DFT results

We ran PET-MAD-S 1.6 (machine-learned potential) on KNaI2 in R-3m and found that its volume of the unit cell (hexagonal axes) is 459.8 Å³ and its number of formula units Z is 3.

We ran PET-OMat-S (machine-learned potential) on MgYPd in P-62m and found that its volume of the unit cell is 196.9 Å³ and its number of atoms in the cell is 9.

We ran r2SCAN meta-GGA on Ni5Si3 in P63/mcm and found that its volume of the unit cell (16 atoms) is 177.9 Å³.

We ran PET-OMat-S (machine-learned potential) on Cr4Ga in I4/m and found that its volume of the unit cell (Z = 2) is 120.5 Å³.